{"formula": "SrLu2O4", "sg": "Pnma", "xc": "DFT-r2SCAN", "mean linear thermal expansion at 300 K in the full quasi-harmonic approximation by r2SCAN [10⁻⁶/K]": 9.8, "share of the positive part of the expansion at 300 K that modes with a negative Grüneisen parameter cancel, by r2SCAN [%]": 0.00}
{"formula": "BeZn₃Si₂O₈", "sg": "R3", "xc": "DFT-r2SCAN", "mean linear thermal expansion at 300 K in the full quasi-harmonic approximation by r2SCAN [10⁻⁶/K]": 1.8, "share of the positive part of the expansion at 300 K that modes with a negative Grüneisen parameter cancel, by r2SCAN [%]": 44, "lowest thermal expansion in any direction at 300 K by r2SCAN [10⁻⁶/K]": 1.4, "highest thermal expansion in any direction at 300 K by r2SCAN [10⁻⁶/K]": 2.5}
{"formula": "corundum (alumina)", "xc": "DFT-r2SCAN", "mean linear thermal expansion at 300 K in the full quasi-harmonic approximation by r2SCAN [10⁻⁶/K]": 5.7, "share of the positive part of the expansion at 300 K that modes with a negative Grüneisen parameter cancel, by r2SCAN [%]": 0.00, "ratio of the lattice thermal conductivity to the linear expansion at 300 K in r2SCAN [MW/m]": 6.51, "observed": "linear thermal expansion coefficient 8 10⁻⁶/K (dense ceramic)"}
{"formula": "CmO₂", "sg": "Fm-3m", "xc": "DFT-r2SCAN", "mean linear thermal expansion at 300 K in the full quasi-harmonic approximation by r2SCAN [10⁻⁶/K]": 12.0, "share of the positive part of the expansion at 300 K that modes with a negative Grüneisen parameter cancel, by r2SCAN [%]": 0.00, "mismatch of the mean linear thermal expansion from 300 to 1000 K with 11 × 10⁻⁶/K by r2SCAN [10⁻⁶/K]": 1.5}
{"formula": "monoclinic hafnium oxide", "sg": "P2₁/c", "xc": "DFT-r2SCAN", "mean linear thermal expansion at 300 K in the full quasi-harmonic approximation by r2SCAN [10⁻⁶/K]": 6.0, "share of the positive part of the expansion at 300 K that modes with a negative Grüneisen parameter cancel, by r2SCAN [%]": 0.00, "observed": "linear thermal expansion coefficient 5.85 10⁻⁶/K (monoclinic, baddeleyite type)"}